Simulation summary

Calculations on K2CdSnTeSeS2 in P1 with r2SCANh yield a unit cell volume (16 atoms) of 466.6 Å³.

With MACE-MPA-0 (machine-learned potential), we obtain for NiFe in P6̄m2 a cell volume V (2 atoms) of 22.81 Å³.

With PET-OMat-S (machine-learned potential), we obtain for HfZr₂TiO₈ in P2/m a unit cell volume of 148.6 Å³, a number of formula units Z of 1 and a volume per atom of 12.38 Å³.

With r2SCANh, we obtain for SrCu₂O₄ in I4₁/a a unit cell volume of 332.1 Å³ and a number of formula units Z of 4.

Calculations on HfIr₃ in Pm3̄m with DFT-LDA yield a cell volume V of 59.04 Å³ and a number of atoms in the cell of 4.

Calculations on CuHf₂Bi₃ in P4̄m2 with vdW-DF-cx yield a unit-cell volume (6 atoms) of 140.1 Å³ and a volume per atom of 23.36 Å³.

Calculations on AgCu₂AsSe₂S₂ in Fmm2 with GGA-PBEsol yield a conventional cell volume (Z = 4) of 660.8 Å³.

With r2SCAN meta-GGA, we obtain for Cr₂FePt₉ in P4/mmm a cell volume V of 177.2 Å³, a number of atoms in the cell of 12 and a volume per atom of 14.76 Å³.

With r2SCAN+D3(BJ)-ATM+SOC, we obtain for K₄AuI₂Cl in P2/m a unit cell volume (8 atoms) of 305.1 Å³.

Calculations on Tl₃Si₂₆ in P3̄m1 with r2SCAN+rVV10 yield a unit cell volume of 614.5 Å³ and a number of atoms in the cell of 29.

With r2SCAN+D4, we obtain for AlNbCl8 in Pmmn a unit cell volume of 555.4 Å³ and a number of formula units Z of 2.

With GGA-PBEsol, we obtain for YPtNi in P-62m a unit cell volume (Z = 3) of 153.3 Å³.

With r2SCAN meta-GGA, we obtain for Sc₃AlCrN₅ in Pm a conventional cell volume (60 atoms) of 642.6 Å³ and a volume per atom of 10.71 Å³.

With r2SCAN+rVV10, we obtain for VTe (vanadium monotelluride) in P4/nmm a conventional cell volume (4 atoms) of 101.8 Å³ and a volume per atom of 25.44 Å³.

Calculations on GaAl2Sb3 in I-4m2 with r2SCAN meta-GGA yield a volume of the conventional unit cell (12 atoms) of 352.2 Å³.

With r2SCAN meta-GGA, we obtain for LaNiAgAl₅ in Imm2 a volume of the conventional unit cell of 291.2 Å³ and a number of formula units Z of 2.